- Tl2Rb2Te2Se (C2/m): r2SCAN+rVV10 reflection dip wavelength λ_dip 480 nm, dip reflectance 19 %
- Mo6RbSe7 (R-3): r²SCAN 4p orbital population per Rb atom (occupied states) 6.0, barycentre of the filled part of the Rb 4p band referenced to the Fermi energy -11.53 eV, 4d orbital population per Mo atom (occupied states) 5.2, barycentre of the filled part of the Mo 4d band referenced to the Fermi energy -2.50 eV, 4p orbital population per Se atom (occupied states) 4.5, barycentre of the filled part of the Se 4p band referenced to the Fermi energy -3.23 eV
- AlPtCoTi (F-43m): r²SCAN net magnetization 0.42 T, spin polarization at E_F 94 %
- Pd9Mg2Nd (P4/mmm), neutral v_{Pd}, Pd-rich growth conditions, 1c site at fractional coordinates (0.5, 0.5, 0): r²SCAN unrelaxed defect formation energy 1.16 eV, change in total magnetic moment excluding 4f moments 0.0 Bohr magnetons
- Nb2TaN3 (R32): HSE bulk modulus B 359 GPa
- Y2PdCuGa4 (Amm2): r²SCAN smallest gallium–gallium separation d_min 2.53 Å, nearest-neighbour bond length d(Cu–Ga) 2.59 Å, nearest-neighbour bond length d(Pd–Ga) 2.64 Å, nearest-neighbour bond length d(Y–Pd) 2.91 Å, nearest-neighbour bond length d(Y–Cu) 2.93 Å
- ordered zinc-blende Si0.5Ge0.5, B_{i} diffusion, +1 charge state: HSE 3D migration barrier 0.72 eV
- SrSnS2 (Pmc21): GGA-PBEsol E_form -1.35 eV/atom
- C26H36Cd2N2S6 (P-1): r2SCAN+rVV10 principal component of the electric field gradient at the nitrogen site -0.182 ×10²¹ V/m², EFG asymmetry (N) 0.98, magnitude of C_Q(N) 0.090 MHz, highest zero-field quadrupole resonance frequency of the N nuclei 0.090 MHz, principal component of the electric field gradient at the cadmium site 9.62 ×10²¹ V/m², EFG asymmetry (Cd) 0.37
- CuAgAu2 (Cmmm): LDA atomic volume 15.2 Å³/atom
- V2Mg3O8 (R-3m), electrons: r2SCAN+SOC (remark: The electrons are so heavy that they may hop rather than move in bands, which the calculation assumes) peak τ-scaled power factor σS²/τ at 300 K 19 ×10¹⁰ W/(m K² s), peak τ-scaled power factor σS²/τ at 600 K 19 ×10¹⁰ W/(m K² s), peak τ-scaled power factor σS²/τ at 900 K 18 ×10¹⁰ W/(m K² s)
- InFe2Re (Fm-3m): SevenNet-0 (machine-learned potential) (remark: without LO-TO splitting) highest Γ-point phonon frequency 187 cm⁻¹